HSE06 + spin-orbit coupling predicts that conduction electrons in 6H-perovskite Ba₃CaSb₂O₉ has a Seebeck coefficient α for a doping density of 1e+18/cm³ at 900 K of -529 μV K⁻¹, a Seebeck coefficient α for a doping density of 1e+19/cm³ at 900 K of -332 μV K⁻¹ and a Seebeck coefficient α for a doping density of 1e+20/cm³ at 900 K of -150 μV K⁻¹.

DD-r2SCANH with spin-orbit coupling gives orthorhombic Ge₂SiSe₆ in Ibam an energy by which the lowest direct gap exceeds the band gap with the DD-r2SCANH functional of 0.20 eV.

DFT-r2SCAN gives tetragonal Y₂AsSe in I4₁/amd a N_4d(EF) of Y in states/(eV·Y atom) of 0.55, a N_4s(EF) of As in states/(eV·As atom) of 0.003, a N_4p(EF) of As in states/(eV·As atom) of 0.081 and a N_4p(EF) of Se in states/(eV·Se atom) of 0.062.

r2SCAN+rVV10 predicts that non-crystalline (TiO₂)₀.₆₇(SiO₂)₀.₂₁(HfO₂)₀.₁₂ (remark: a learned potential made the glass) has a harmonic specific heat at 500 K of 0.702 J g⁻¹ K⁻¹ and a harmonic specific heat at 600 K of 0.733 J g⁻¹ K⁻¹.

fully quasi-harmonic phonons in HSE06 (with r2SCAN's k-mesh correction) predicts that NiCu2Zn in P4/mmm has an average linear thermal expansion coefficient at 300 K (HSE06, full QHA) of 17.6 10⁻⁶/K.

DFT-r2SCAN predicts that cubic VIrSi in F4̄3m has an atomisation energy per atom including spin-orbit effects of 5.96 eV atom⁻¹.

DFT-r2SCAN predicts that monoclinic ZnH₄C₄O₄ in C2 has an elastic stiffness C11 of 58.9 GPa, an elastic stiffness C12 of 23.9 GPa, an elastic stiffness C13 of 27.5 GPa, an elastic stiffness C22 of 19.3 GPa, an elastic stiffness C23 of 12.5 GPa and an elastic stiffness C33 of 44.4 GPa.

r2SCAN+rVV10 shifted to the HSE06 gap predicts that Er6NiI10 in P-1 has a static refractive index n(0) of 2.68, a high-frequency dielectric constant of 7.20, a refractive index n (λ = 589 nm) of 1.97, a long-wavelength Δn of 0.120, a birefringence Δn at 589 nm of 0.248 and an energy at which direct absorption first reaches 1 per micrometre of 1.16 eV.

DFT-HSE06 gives rhombohedral Sc₂HfVO₆ in R3 a high-frequency dielectric constant of 4.38, a RI of 2.09, a birefringence Δn of 0.050, a sub-bandgap reflectance of 0.125 and an αe of 14.9 Å³ per formula unit.

DFT-r2SCAN gives tetragonal Pd₄Zn₂GaSn in P4/mmm an E_form of -0.53 eV atom⁻¹.

DFT-r2SCAN predicts that orthorhombic CaLaAgSi₃ in Fmmm has an electron–phonon coupling constant λ of 0.51, a percentage of the electron-phonon coupling constant λ from the three lowest branches of 8 %, a superconducting transition temperature of 1.5 K, an anisotropic Tc of 1.7 K, a superconducting transition temperature from the McMillan formula of 1.6 K and an Allen-Dynes superconducting critical temperature of 1.7 K.

DFT-r2SCAN predicts that Ca2FePdN in P4/mmm has a 450 nm reflectance of 50 %, a 550 nm reflectance of 55 %, a 633 nm reflectance of 54 % and a 650 nm reflectance of 54 %.